Simulation summary

When interstitial Br in HfZrN2 (R-3m) is calculated with r2SCAN (remark: with one N atom pushed out of its site), the effective volume of one added bromine atom is 29.1 Å³.